Calculated properties

Calculations on tetragonal La-Au-In compound La<sub>4</sub>AuIn<sub>3</sub> in #123 with DFT-r2SCAN yield a bulk modulus B of 52.4 GPa.

Calculations on orthorhombic Na<sub>5</sub>WO<sub>4</sub>N in #36 with DFT-r2SCAN yield a bulk modulus B of 64.1 GPa.

With DFT-r2SCAN, we obtain for Ca5V3O12(O2) in P63/m a bulk modulus B of 61.1 GPa.

Calculations on BiScO3 in R-3 with DFT-r2SCAN yield a bulk modulus B of 109 GPa.

Calculations on monoclinic K<sub>2</sub>Ca<sub>3</sub>Si<sub>3</sub>O<sub>10</sub> in #15 with DFT-r2SCAN yield a bulk modulus B of 78.8 GPa.

With DFT-r2SCAN, we obtain for monoclinic lanthanum copper germanide (La<sub>2</sub>Cu<sub>2</sub>Ge) in #12 a bulk modulus B of 54.6 GPa.

With DFT-r2SCAN, we obtain for orthorhombic hafnium oxysulfate (HfO(SO<sub>4</sub>)) in #62 a bulk modulus B of 113 GPa.

Calculations on monoclinic Ca<sub>3</sub>OSe<sub>2</sub> in #15 with DFT-r2SCAN yield a bulk modulus B of 49.9 GPa.

Calculations on tetragonal Ba<sub>2</sub>YO<sub>3</sub>Br in #129 with DFT-r2SCAN yield a bulk modulus B of 56.5 GPa.

Calculations on GaNb4Se4S4 in F-43m with DFT-r2SCAN yield a bulk modulus B of 71.1 GPa.

With r²SCAN+rVV10, we obtain for triclinic GeVTe<sub>3</sub> in #2 a bulk modulus B of 20.9 GPa.

With DFT-r2SCAN, we obtain for monoclinic barium zinc silicide (Ba<sub>2</sub>ZnSi<sub>2</sub>) in #12 a bulk modulus B of 36.2 GPa.

With DFT-r2SCAN, we obtain for Mg2GaVO6 in R3 a bulk modulus B of 94.7 GPa.

Calculations on orthorhombic yttrium oxynitrate (YO(NO<sub>3</sub>)) in #54 with r²SCAN+rVV10 yield a bulk modulus B of 57.9 GPa.

With DFT-r2SCAN, we obtain for tetragonal Mg-Zr-Zn compound MgZr<sub>2</sub>Zn in #99 a bulk modulus B of 75.1 GPa.

Calculations on trigonal hafnium zirconium selenide (HfZr<sub>2</sub>Se<sub>6</sub>) in #162 with r²SCAN+rVV10 yield a bulk modulus B of 28.8 GPa.